Simulation summary

| compound | space group | system | theory | remark | S at carrier concentration 1e+18 cm⁻³ and T = 600 K [uV/K] | S at carrier concentration 1e+19 cm⁻³ and T = 600 K [uV/K] | S at carrier concentration 1e+20 cm⁻³ and T = 600 K [uV/K] | S at carrier concentration 1e+21 cm⁻³ and T = 600 K [uV/K] |
|---|---|---|---|---|---|---|---|---|
| SnSiO3 | #148 | n-type carriers | r²SCAN+SOC | - | -693 | -494 | -296 | -105 |
| KAlP4O12 | C2/m | holes | HSE06+SOC | The holes are so heavy that they may hop rather than move in bands, which the calculation assumes | 744 | 546 | 347 | 148 |